Computed values

Within r²SCAN+U, CoRuO3 in Pmn2_1, No. 31 (remark: the magnetic order is undecided) is found to have a net magnetic moment of 0.0 μB/atom. Within HSE06 hybrid DFT, CrGaB2O6 in R-3, No. 148 (+2.25% uniaxial deformation along [0001], cell otherwise fixed) is found to have a net magnetic moment of 0.3 μB/atom. V6FeIn in Pm-3, No. 200 was studied in r2SCAN meta-GGA, where its net magnetic moment equals 0.1 μB/atom. Sc4InSiC2 in P-6m2, No. 187 was studied in r2SCAN meta-GGA, where its net magnetic moment equals 0.0 μB/atom. LaBi in Fm-3m, No. 225 was studied in r2SCAN meta-GGA, where its net magnetic moment equals 0.0 μB/atom. YBeSiBO6 in P-1, No. 2 was studied in r2SCAN meta-GGA, where its net magnetic moment equals 0.0 μB/atom. Within r2SCAN meta-GGA, Nb6O in C2/m, No. 12 is found to have a net magnetic moment of 0.0 μB/atom. KLiMnBr4 in P2_1/m, No. 11 was studied in r²SCAN+U+rVV10, where its net magnetic moment equals 0.0 μB/atom. Within r2SCAN meta-GGA, RhCoRu2Ni2 in Cm, No. 8 is found to have a net magnetic moment of 0.8 μB/atom. Within r2SCAN meta-GGA, MgMnPt2 in P4/mmm, No. 123 is found to have a net magnetic moment of 0.0 μB/atom. Within MS0, Ru4CoAu4 in I4/mmm, No. 139 ((100) biaxial strain, ε = -3.6%) is found to have a net magnetic moment of 0.5 μB/atom. Na2CoO2 in R-3m was studied in DFT (PBEsol), where its net magnetic moment equals 0.7 μB/atom. Within r²SCAN+rVV10, MoZrVS6 in P3m1, No. 156 is found to have a net magnetic moment of 0.1 μB/atom. NiCoScF7 in Pna2_1, No. 33 was studied in r²SCAN+U, where its net magnetic moment equals 0.0 μB/atom. CuSc2Te2F4 in I41/amd was studied in r²SCAN+rVV10, where its net magnetic moment equals 0.0 μB/atom. UPdSb in P6_3/mmc, No. 194 was studied in DFT-LDA, where its net magnetic moment equals 0.7 μB/atom. CrAu8 in I4/mmm, No. 139 was studied in r2SCAN meta-GGA, where its net magnetic moment equals 0.5 μB/atom. Within r2SCAN meta-GGA, CsCuScF6 in Imma, No. 74 is found to have a net magnetic moment of 0.0 μB/atom. Fr2AmO2F4 in C2/m, No. 12 was studied in r2SCAN meta-GGA, where its net magnetic moment equals 0.3 μB/atom. Pt2CuSn4 in R-3m, No. 166 was studied in r²SCAN+rVV10, where its net magnetic moment equals 0.0 μB/atom. CuNi2IrO6 in R3 was studied in r²SCAN+U, where its net magnetic moment equals 0.0 μB/atom. Within r2SCAN meta-GGA, Mo3Rh4 in Immm is found to have a net magnetic moment of 0.0 μB/atom. Ru2ZrSb in I4/mmm was studied in r2SCAN meta-GGA (remark: the magnetic order is undecided), where its net magnetic moment equals 0.2 μB/atom. MnFe2PtCo2 in Cmmm, No. 65 was studied in GAM (remark: doubtful: the cells may differ in a second way, such as a distortion that only some of them made, so their differences needn't come from the stated change), where its net magnetic moment equals 2.3 μB/atom.